formula  symmetry  case  method  remark  result
Sr5Sn2P6  Pbam  electrons  HSE06+SOC  -  Seebeck coefficient at 600 K and a carrier concentration of 1e+18 cm⁻³ -437 μV K⁻¹; Seebeck coefficient at 600 K and a carrier concentration of 1e+19 cm⁻³ -250 μV K⁻¹; Seebeck coefficient at 600 K and a carrier concentration of 1e+20 cm⁻³ -119 μV K⁻¹
Ag2Au2Bi  C2/m  -  r2SCAN meta-GGA  -  per-atom electron population of the occupied Ag(4d) states 9.9; occupied Ag 4d band centre relative to E_F -4.75 eV; per-atom electron population of the occupied Au(5d) states 9.8; occupied Au 5d band centre relative to E_F -4.36 eV; per-atom electron population of the occupied Bi(6s) states 1.9; occupied Bi 6s band centre relative to E_F -11.08 eV
Ca2PaN3  Cmcm  (221) surface  r2SCAN meta-GGA  perhaps lowered by a distortion  E_surf 0.8 J m⁻²
Cs2K2TeO5  P42/mnm  -  r2SCAN meta-GGA  -  specific heat capacity at constant volume c_V (T = 298 K) 0.384 J/(g K)
Cs2Re2S5  R-3c  -  r2SCAN+rVV10  -  hole effective mass along the c axis 26 m_0
Sc6Fe2In  Immm  -  r2SCAN meta-GGA  -  Sc 3d partial density of states at the Fermi level per eV per Sc atom 0.81; Fe 3d partial density of states at the Fermi level per eV per Fe atom 0.57; In 5s partial density of states at the Fermi level per eV per In atom 0.020; In 5p partial density of states at the Fermi level per eV per In atom 0.25
Ge3AsP2  C2/m  (20-1) surface  r2SCAN+rVV10  -  surface ionization energy 5.3 eV
Sr5Sb3F  I4/mcm  -  r2SCAN+rVV10  -  specific heat capacity at constant volume c_V (T = 298 K) 0.264 J/(g K)
Mg2CdS3  Cmc21  (110) surface  r2SCAN+rVV10  -  surface semi-local DFT ionization potential (IP) 6.81 eV; surface electron affinity (semilocal DFT) 3.61 eV
ordered Zr0.5Ti0.5Si2  Amm2  -  r2SCAN meta-GGA  -  density of states at the Fermi energy 0.19 per eV per atom
KSmPdO3  C2/m  -  r2SCAN meta-GGA  -  bulk modulus divided by modulus of rigidity 1.79; longitudinal sound velocity 4.89 km/s; transverse sound velocity 2.77 km/s; average elastic wave velocity v_m 3.08 km/s; characteristic Debye temperature Θ 370 K; theoretical minimum κ_L 0.94 W/mK
Ni2RuSi6  P-3m1  -  r2SCAN meta-GGA  -  average volume per atom 14 Å³ per atom
AgCu2O4  I41/a  -  r2SCAN meta-GGA  -  400–700 nm absorption cross section per volume of a sphere in water in the small-particle limit 17 μm²/μm³; 700–1350 nm absorption cross section per volume of a sphere in water in the small-particle limit 5.0 μm²/μm³
ZrCu2Ge2  I4/mmm  -  GGA-PBEsol  -  formation energy -0.4 eV per atom
Ca2SbF  Cmce  -  r2SCAN+rVV10  -  nearest-neighbour Ca–F distance 2.32 Å; nearest-neighbour Ca–Sb distance 3.02 Å
Ag3ReBr8  C222  -  r2SCAN+rVV10  -  theoretical E_g (with SOC) 0.00 eV